{"compound": "Rb3MoH7", "space_group": "Fmm2", "method": "r2SCAN meta-GGA", "electron effective mass along a [m_e]": 1.6, "effective mass of electrons along the crystallographic b axis [m_e]": 1.6, "electron effective mass along c [m_e]": 5.0}
{"compound": "Bi₂ZnRa₂", "space_group": "Ibam, No. 72", "method": "r2SCAN+rVV10", "electron effective mass along c [m_e]": 0.40, "electron effective mass along a [m_e]": 0.75, "effective mass of electrons along the crystallographic b axis [m_e]": 0.94}
{"compound": "VKCl₂F₂", "space_group": "Cmmm, No. 65", "method": "r2SCAN+U", "electron effective mass along a [m_e]": 7.2, "effective mass of electrons along the crystallographic b axis [m_e]": 9.8}
{"compound": "SnCaF₆", "space_group": "P312, No. 149", "method": "r2SCAN meta-GGA", "in-plane (ab) electron effective mass [m_e]": 0.76, "electron effective mass along c [m_e]": 0.71}
{"compound": "ZnCaSrN₂", "space_group": "I4mm, No. 107", "method": "r2SCAN meta-GGA", "in-plane (ab) electron effective mass [m_e]": 0.96, "electron effective mass along c [m_e]": 1.1}
{"compound": "HgBa₄I₅", "space_group": "Immm, No. 71", "method": "r2SCAN+rVV10", "electron effective mass along c [m_e]": 0.93, "effective mass of electrons along the crystallographic b axis [m_e]": 2.8, "electron effective mass along a [m_e]": 7.6}
{"compound": "NiLaBaS₃", "space_group": "Cmcm, No. 63", "method": "r2SCAN+rVV10", "effective mass of electrons along the crystallographic b axis [m_e]": 1.8, "electron effective mass along a [m_e]": 2.2, "electron effective mass along c [m_e]": 3.8}
{"compound": "K2PbVCl6", "space_group": "P-1", "method": "r2SCAN+U+rVV10", "effective mass of conduction electrons along a direction inclined 12° to the reciprocal lattice vector a* [m_e]": 1.8, "electron effective mass me* at 10° to [011] [m_e]": 2.8, "electron effective mass me* at 14° to [011̄] [m_e]": 3.6}
{"compound": "SnP₃O₉", "space_group": "P6̄c2, No. 188", "method": "r2SCAN meta-GGA", "in-plane (ab) electron effective mass [m_e]": 30, "electron effective mass along c [m_e]": 0.51}
{"compound": "CsCaScF6", "space_group": "Imma", "method": "r2SCAN meta-GGA", "electron effective mass along a [m_e]": 1.6, "electron effective mass along c [m_e]": 14, "effective mass of electrons along the crystallographic b axis [m_e]": 15}
{"compound": "V₃Tl₂Br₈", "space_group": "C2/m, No. 12", "method": "r2SCAN+U+rVV10", "effective mass of electrons along the crystallographic b axis [m_e]": 2.1, "electron effective mass me* at 25° to [101̄] [m_e]": 3.1, "electron effective mass me* at 20° to [101] [m_e]": 4.7}
{"compound": "Cu₂Te₂O₅Cl₂", "space_group": "P4̄, No. 81", "method": "r2SCAN meta-GGA", "in-plane (ab) electron effective mass [m_e]": 38, "electron effective mass along c [m_e]": 16}